WC gives orthorhombic intermetallic TaNb2W5 [Amm2, #38] (remark: doubtful: it includes the strain energy of another functional's geometry) a ΔE vs. I4/mmm order of -2.867 meV/atom.